DFT results

ThSF₂ in Pmmn / DFT-r2SCAN / lowest optical phonon at the zone centre (negative if imaginary) 71.90 cm⁻¹
ordered Ti₀.₅Hf₀.₅Cr₂ in F4̄3m / MACE-MPA-0 (machine-learned potential) / lowest optical phonon at the zone centre (negative if imaginary) 145.1 cm⁻¹
Ca₂RuBiO₆ in C2/m / PET-OMat-S (machine-learned potential) / lowest optical phonon at the zone centre (negative if imaginary) 36.14 cm⁻¹
Na2YBiTe3Se in Pm / DFT-PBEsol / lowest optical phonon at the zone centre (negative if imaginary) 40.90 cm⁻¹ / mean electronic relative permittivity 9.567 / long-wavelength refractive index (mean over directions) 3.093